Computed values

InHgB2C2 in P-3m1 by r²SCAN+rVV10 => volume of the unit cell 75.13 Å³, number of atoms in the cell 6
Y$_{5}$In in P4/mmm, #123 by HSE => volume of the unit cell 188.6 Å³, number of formula units Z 1, volume per atom 31.44 Å³
SmRh$_{2}$Pt in R-3m, #166 by r²SCAN => volume of the unit cell (hexagonal axes, 36 atoms) 641.2 Å³, volume per atom 17.81 Å³
Ti$_{6}$MoFe in Pm-3, #200 by r²SCAN => volume of the unit cell 124.2 Å³, number of atoms in the cell 8, volume per atom 15.53 Å³
GdMnCo$_{4}$ in F-43m, #216 by GGA-PBEsol (remark: not the ground state) => volume of the unit cell 321.8 Å³, number of atoms in the cell 24, volume per atom 13.41 Å³
HfOS in P2$_{1}$3, #198 by GGA-PBEsol => volume of the unit cell (12 atoms) 180.6 Å³
KNaH$_{2}$ in I-4m2, #119 by r²SCAN+rVV10 => volume of the unit cell (8 atoms) 143.0 Å³, volume per atom 17.88 Å³
W4Mo in P-1 by r²SCAN => volume of the unit cell 79.31 Å³, number of formula units Z 1
CeRuIn$_{5}$ in P4/mmm, #123 by r²SCAN => volume of the unit cell (Z = 1) 165.8 Å³, volume per atom 23.68 Å³
B2 AlNi in Pm-3m, #221 by GGA-PBEsol => volume of the unit cell (2 atoms) 23.45 Å³
Ta$_{4}$BeSi$_{3}$As$_{4}$ in P-4m2, #115 by r²SCAN => volume of the unit cell 189.6 Å³, number of atoms in the cell 12
WRh$_{4}$ in I4/mmm, #139 by MACE-MPA-0 (machine-learned potential) => volume of the unit cell 145.3 Å³, number of atoms in the cell 10
Ag$_{2}$BiCuAl$_{4}$O$_{12}$ in P-1, #2 by r²SCAN => volume of the unit cell 195.4 Å³, number of formula units Z 1, volume per atom 9.770 Å³
Sb$_{4}$Si$_{3}$GeS$_{4}$ in I-42m, #121 by r²SCAN+rVV10 => volume of the unit cell 499.6 Å³, number of formula units Z 2
L13 Pt$_{3}$Cu by r²SCAN-L => volume of the unit cell (8 atoms) 118.8 Å³
Al$_{4}$AsP$_{3}$ in Pmm2, #25 by MACE-MPA-0 (machine-learned potential) => volume of the unit cell (8 atoms) 170.3 Å³, volume per atom 21.29 Å³
CuAlSnSe$_{4}$ in P222, #16 by HSEsol => volume of the unit cell (Z = 1) 169.5 Å³, volume per atom 24.21 Å³
CdMn$_{4}$S$_{5}$ in R-3m, #166 by MACE-MPA-0 (machine-learned potential) => volume of the unit cell (hexagonal axes, 30 atoms) 537.8 Å³, volume per atom 17.93 Å³
Cu$_{5}$AlO$_{3}$S in P1, #1 by r²SCAN+rVV10 => volume of the unit cell (80 atoms) 918.4 Å³
MnCrVO$_{6}$ in Pc, #7 by r²SCAN+U => volume of the unit cell (Z = 2) 174.8 Å³
NiPt in R-3m, #166 by LDA => volume of the unit cell (hexagonal axes, Z = 3) 76.48 Å³, volume per atom 12.75 Å³
Li3TaS4 in Pmn21 by r²SCAN => volume of the unit cell (16 atoms) 288.2 Å³, volume per atom 18.01 Å³
Cs$_{2}$HgCl$_{4}$ in Pnma, #62 by r²SCAN+rVV10 => volume of the unit cell (28 atoms) 963.5 Å³, volume per atom 34.41 Å³
LaLuO$_{3}$ in P3m1, #156 by MACE-MPA-0+D3(BJ) (machine-learned potential) => volume of the unit cell (Z = 1) 71.62 Å³